Calculated properties

RbAgHfTe₃ (P2₁/m, #11) by HSE06 → calculated smallest direct band-gap energy Eg,dir 0.77 eV, calculated energy gap including spin-orbit interaction 0.58 eV, calculated minimum direct band gap with spin-orbit coupling 0.61 eV
Sr-hardystonite (Sr₂ZnSi₂O₇) by r2SCAN (remark: signs depend on the cell's orientation) → second-harmonic generation coefficient d14 -0.15 pm/V
Ag₃GeF₆ (Pnnm, #58) by r2SCAN → unscreened plasma frequency 2.19 eV, Fermi velocity vF (rms) 3.51 ×10⁵ m/s, λ × ρ0 39.6 ×10⁻¹⁶ Ω m², minimum unscreened plasma frequency 1.80 eV, Drude plasma energy (maximum over directions) 2.75 eV, product of bulk resistivity and mean free path (ρ0λ) along the optimal axis 29.2 ×10⁻¹⁶ Ω m²
Fr6BaF8 (Fm-3m) by r2SCAN → shortest Ba–F distance 2.59 Å, shortest Fr–F distance 3.07 Å